First-principles data

| Compound | Space group | Theory | Result |
|---|---|---|---|
| SnGeSc2Te5 | Cm | PBE | conventional cell volume (18 atoms) 556.6 Å³ |
| Ga3AlP3As | Cm | GFN1-xTB (tight binding) | conventional cell volume 358.5 Å³; number of formula units Z 2 |
| YVO3 | No. 62 | PBE | conventional cell volume 226.6 Å³; number of formula units Z 4 |
| Mg2AsCl | No. 166 | PBE+D3 | conventional cell volume (hexagonal axes, Z = 3) 260.0 Å³ |
| V2Fe3Al | No. 123 | r2SCAN | conventional cell volume 69.79 Å³; number of formula units Z 1 |
| AgTlSe | Pnma | SevenNet-l3i5 (machine-learned potential) | conventional cell volume (Z = 4) 306.9 Å³ |
| alpha-quartz SiO2 | No. 154 | PBE | conventional cell volume (9 atoms) 120.9 Å³ |
| vacancy-ordered double perovskite Cs2TeCl6 | - | PET-OMAD-S (machine-learned potential) | conventional cell volume (Z = 4) 1138 Å³; volume per atom 31.60 Å³ |
| CdTiWO6 | P312 | PET-OMAD-S+D3(BJ) (machine-learned potential) | conventional cell volume 105.9 Å³; number of formula units Z 1 |
| cubic perovskite LaAlO3 | - | LAK | conventional cell volume 55.40 Å³; number of atoms in the cell 5; volume per atom 11.08 Å³ |
| LuO(IO3) | No. 4 | HSE06 | conventional cell volume (12 atoms) 173.6 Å³ |
| Cd6SeSTe4 | No. 8 | r2SCAN | conventional cell volume (24 atoms) 777.1 Å³ |
| Pd4Al3Ga | No. 229 | MACE-MPA-0 (machine-learned potential) | conventional cell volume 231.3 Å³; number of atoms in the cell 16; volume per atom 14.46 Å³ |
| rock-salt ScSe | Fm-3m | PBEsol | conventional cell volume 156.8 Å³; number of formula units Z 4 |
| HgCd3Te4 | No. 121 | r²SCAN+rVV10 | conventional cell volume 554.6 Å³; number of atoms in the cell 16 |
| Au3Sb | No. 25 | PET-OMat-S (machine-learned potential) | conventional cell volume 80.64 Å³; number of atoms in the cell 4; volume per atom 20.16 Å³ |
| Ba4SbBr5 | No. 71 | r2SCAN | conventional cell volume 850.6 Å³; number of atoms in the cell 20; volume per atom 42.53 Å³ |
| BaMg2AgZn | No. 107 | r²SCAN+D3(BJ)+SOC | conventional cell volume 256.1 Å³; number of atoms in the cell 10; volume per atom 25.61 Å³ |
| Pt8In2Sb | No. 123 | r2SCAN | conventional cell volume 187.3 Å³; number of formula units Z 1 |
| zincblende CdS | No. 216 | HSE06 | conventional cell volume (8 atoms) 203.9 Å³ |
| Al6SbAs5 | P31m | PET-OMat-S+D3(BJ) (machine-learned potential) | conventional cell volume (Z = 1) 284.9 Å³; volume per atom 23.74 Å³ |
| Y3TiPt12 | No. 123 | r2SCAN | conventional cell volume 266.1 Å³; number of formula units Z 1 |
| Ga4NSbPAs | No. 82 | MS-B86bl | conventional cell volume (Z = 2) 324.0 Å³ |
| PdNi2Sn4 | No. 12 | MACE-MPA-0 (machine-learned potential) | conventional cell volume 270.4 Å³; number of formula units Z 2 |
| BiPd2O4 | No. 2 | r2SCAN | conventional cell volume 180.7 Å³; number of atoms in the cell 14 |
| Hf3Zr2TiAg6 | No. 35 | LDA | conventional cell volume 430.2 Å³; number of formula units Z 2 |
| YInSe3 | No. 160 | r²SCAN+rVV10 | conventional cell volume (hexagonal axes) 429.1 Å³; number of atoms in the cell 15 |
| Al4InAs2Sb3 | No. 8 | PBEsol | conventional cell volume (20 atoms) 553.5 Å³ |
| SrScPd2Al | I-4m2 | r2SCAN | conventional cell volume 217.5 Å³; number of atoms in the cell 10 |
| NaAgCl5 | No. 15 | r²SCAN+rVV10 | conventional cell volume (Z = 4) 812.6 Å³ |
| CuAuZnGeS4 | No. 82 | PBEsol | conventional cell volume 310.4 Å³; number of atoms in the cell 16; volume per atom 19.40 Å³ |
| Li3In2 | No. 166 | SevenNet-0 (machine-learned potential) | conventional cell volume (hexagonal axes, Z = 3) 287.1 Å³ |